Task: estimate the r2SCAN with HSE06 band edges result for Sn on Bi's site in Bi2S6O21 (P-1) (site 2i at 0.33 0.41 0.72, in the growth that favours it most).
Answer: formation energy with Fermi level at valence band top (charge 0) 1.54 eV and formation energy with Fermi level at valence band top (charge -1) 3.85 eV

Q: What does r2SCAN with HSE06 band edges give for a S self-interstitial in olivine-type Mg2SiS4 (growth conditions most conducive to defect formation)?
A: The formation energy with Fermi level at valence band top (charge +3) is 0.95 eV, the formation energy with Fermi level at valence band top (charge +2) is 0.30 eV, the formation energy with Fermi level at valence band top (charge +1) is 0.87 eV, the formation energy with Fermi level at valence band top (charge 0) is 1.60 eV, the formation energy with Fermi level at valence band top (charge -1) is 5.15 eV and the formation energy with Fermi level at valence band top (charge -2) is 7.91 eV.

Q: What does r2SCAN+rVV10 with HSE06 band edges give for the As vacancy in AsTeSe (C2/m, No. 12) (growth conditions most conducive to defect formation) (remark: further charges may be stable)?
A: The formation energy with Fermi level at valence band top (charge 0) is 0.92 eV, the formation energy with Fermi level at valence band top (charge -1) is 0.93 eV and the formation energy with Fermi level at valence band top (charge -3) is 0.97 eV.

Q: What does r2SCAN with HSE06 band edges give for F vacancy in RbSbBrF3 (P-1) (site 2i at 0.22 0.26 0.7, in the growth that favours it most)?
A: The formation energy with Fermi level at valence band top (charge +1) is -1.35 eV, the formation energy with Fermi level at valence band top (charge 0) is 1.28 eV and the formation energy with Fermi level at valence band top (charge -1) is 4.24 eV.

Task: estimate the r2SCAN+rVV10 with HSE06 band edges result for an Er-on-Cd antisite defect in CsErCdTe3 (cesium erbium cadmium telluride) (Cmcm, No. 63) (growth conditions most conducive to defect formation) (remark: further charges may be stable).
Answer: formation energy with Fermi level at valence band top (charge +1) 0.05 eV and formation energy with Fermi level at valence band top (charge -1) 4.09 eV

Q: What does r2SCAN with HSE06 band edges give for As on Si's site in gamma-Y2Si2O7 (P21/c) (in the growth that favours it most)?
A: The formation energy with Fermi level at valence band top (charge +1) is -2.20 eV, the formation energy with Fermi level at valence band top (charge 0) is 1.94 eV, the formation energy with Fermi level at valence band top (charge -1) is 5.38 eV, the formation energy with Fermi level at valence band top (charge -2) is 11.68 eV and the formation energy with Fermi level at valence band top (charge -3) is 16.93 eV.

Task: estimate the r2SCAN with HSE06 band edges result for a N-on-B antisite defect in c-BN (growth conditions most conducive to defect formation).
Answer: formation energy with Fermi level at valence band top (charge +2) 4.62 eV, formation energy with Fermi level at valence band top (charge +1) 6.15 eV, formation energy with Fermi level at valence band top (charge 0) 9.21 eV, formation energy with Fermi level at valence band top (charge -1) 13.89 eV and formation energy with Fermi level at valence band top (charge -2) 19.42 eV

Task: estimate the r2SCAN with HSE06 band edges result for Al replacing Sn in Ba6SnNb4O18 (barium tin niobium oxide) (R-3m, No. 166) (growth conditions most conducive to defect formation) (remark: further charges may be stable).
Answer: formation energy with Fermi level at valence band top (charge +1) 0.73 eV

Q: What does r2SCAN+rVV10 with HSE06 band edges give for Ba vacancy in Ba3S4I2 (C2/c) (site 4e at 0 0.18 0.25, in equilibrium with the phases into which the crystal would decompose) (remark: further charges may be stable)?
A: The formation energy with Fermi level at valence band top (charge +1) is 1.76 eV, the formation energy with Fermi level at valence band top (charge 0) is 2.13 eV, the formation energy with Fermi level at valence band top (charge -1) is 2.88 eV and the formation energy with Fermi level at valence band top (charge -2) is 4.08 eV.

Q: What does r2SCAN+rVV10 with HSE06 band edges give for a Te self-interstitial in Bi2TeS2 (R3m, No. 160) (growth conditions most conducive to defect formation) (remark: further charges may be stable)?
A: The formation energy with Fermi level at valence band top (charge +4) is -0.70 eV, the formation energy with Fermi level at valence band top (charge +3) is 0.39 eV, the formation energy with Fermi level at valence band top (charge +2) is 0.67 eV and the formation energy with Fermi level at valence band top (charge -1) is 3.64 eV.

Task: estimate the r2SCAN+rVV10 with HSE06 band edges result for Mg replacing Sc in Rb2YScTe4 (rubidium yttrium scandium telluride) (P2/m, No. 10) (growth conditions most conducive to defect formation).
Answer: formation energy with Fermi level at valence band top (charge 0) 1.00 eV and formation energy with Fermi level at valence band top (charge -1) 1.04 eV

Q: What does r2SCAN with HSE06 band edges give for Li replacing Zn in chalcopyrite ZnSnP2 (growth conditions most conducive to defect formation)?
A: The formation energy with Fermi level at valence band top (charge 0) is 1.23 eV and the formation energy with Fermi level at valence band top (charge -1) is 1.27 eV.

Task: estimate the r2SCAN with HSE06 band edges result for N on Se's site in LaCuOSe (P4/nmm) (in the growth that favours it most).
Answer: formation energy with Fermi level at valence band top (charge +1) 3.75 eV, formation energy with Fermi level at valence band top (charge 0) 3.69 eV and formation energy with Fermi level at valence band top (charge -1) 4.57 eV

Task: estimate the r2SCAN with HSE06 band edges result for Co replacing Ir in IrV3O9 (iridium vanadium oxide) (C2/c, No. 15) (growth conditions most conducive to defect formation).
Answer: formation energy with Fermi level at valence band top (charge -1) 1.04 eV

Q: What does r2SCAN with HSE06 band edges give for S replacing N in Mg2TaN3 (magnesium tantalum nitride) (C2/m, No. 12) (8j position, fractional coordinates 0.25, 0.17, 0.27, at the defect's most favourable allowed chemical potentials) (remark: further charges may be stable)?
A: The formation energy with Fermi level at valence band top (charge +1) is 0.57 eV and the formation energy with Fermi level at valence band top (charge 0) is 2.70 eV.

Task: estimate the r2SCAN with HSE06 band edges result for Te vacancy in Cu2CdSiTeSe3 (Cm) (in the growth that favours it most).
Answer: formation energy with Fermi level at valence band top (charge +2) 1.63 eV, formation energy with Fermi level at valence band top (charge +1) 2.15 eV, formation energy with Fermi level at valence band top (charge 0) 1.87 eV, formation energy with Fermi level at valence band top (charge -1) 3.13 eV and formation energy with Fermi level at valence band top (charge -2) 4.64 eV

Q: What does r2SCAN+rVV10 with HSE06 band edges give for an In-on-Se antisite defect in ScInSe2 (scandium indium selenide) (R3m, No. 160) (Wyck. 3a, frac. coords. 0 0 0.6, most defect-favoring growth limit) (remark: further charges may be stable)?
A: The formation energy with Fermi level at valence band top (charge +1) is 2.21 eV, the formation energy with Fermi level at valence band top (charge -1) is 2.21 eV, the formation energy with Fermi level at valence band top (charge -2) is 2.32 eV and the formation energy with Fermi level at valence band top (charge -3) is 2.42 eV.

Q: What does r2SCAN+rVV10 with HSE06 band edges give for Se replacing P in In3AsP2 (Cc, No. 9) (Wyck. 4a, frac. coords. 0.38 0.42 0.13, most defect-favoring growth limit)?
A: The formation energy with Fermi level at valence band top (charge +1) is -0.74 eV and the formation energy with Fermi level at valence band top (charge 0) is 0.32 eV.

Task: estimate the r2SCAN with HSE06 band edges result for Cl replacing O in Ruddlesden–Popper Ba3Zr2O7 (4e (0, 0, 0.31), under optimal growth conditions for forming this defect) (remark: further charges may be stable).
Answer: formation energy with Fermi level at valence band top (charge +1) -2.46 eV

Q: What does r2SCAN with HSE06 band edges give for an O self-interstitial in GaVO4 (gallium vanadium oxide) (C2/m, No. 12) (growth conditions most conducive to defect formation)?
A: The formation energy with Fermi level at valence band top (charge +2) is 0.17 eV, the formation energy with Fermi level at valence band top (charge +1) is 1.15 eV, the formation energy with Fermi level at valence band top (charge 0) is 2.75 eV and the formation energy with Fermi level at valence band top (charge -2) is 6.64 eV.

Q: What does r2SCAN with HSE06 band edges give for interstitial H in Mg3(BO3)F3 (P63/m) (in the growth that favours it most)?
A: The formation energy with Fermi level at valence band top (charge +1) is -1.61 eV and the formation energy with Fermi level at valence band top (charge -1) is 6.72 eV.

Q: What does r2SCAN with HSE06 band edges give for Tb replacing Ba in Ba3Te2O9 (P6_3/mmc, No. 194) (Wyckoff position 2c at (1/3, 2/3, 0.25), chemical potential limit giving the lowest defect formation energy)?
A: The formation energy with Fermi level at valence band top (charge -1) is 6.51 eV.

Q: What does r2SCAN with HSE06 band edges give for a S-on-Si antisite defect in ordered Ge0.5Si0.5S2 (I-4, No. 82) (growth conditions most conducive to defect formation)?
A: The formation energy with Fermi level at valence band top (charge +2) is 0.58 eV, the formation energy with Fermi level at valence band top (charge +1) is 1.24 eV, the formation energy with Fermi level at valence band top (charge 0) is 2.48 eV, the formation energy with Fermi level at valence band top (charge -1) is 4.91 eV and the formation energy with Fermi level at valence band top (charge -2) is 7.38 eV.

Task: estimate the r2SCAN+rVV10 with HSE06 band edges result for a Te self-interstitial in KLaTe2 (potassium lanthanum telluride) (R-3m, No. 166) (growth conditions most conducive to defect formation) (remark: further charges may be stable).
Answer: formation energy with Fermi level at valence band top (charge +2) 0.99 eV, formation energy with Fermi level at valence band top (charge +1) 1.25 eV, formation energy with Fermi level at valence band top (charge 0) 1.49 eV, formation energy with Fermi level at valence band top (charge -1) 3.89 eV and formation energy with Fermi level at valence band top (charge -2) 5.79 eV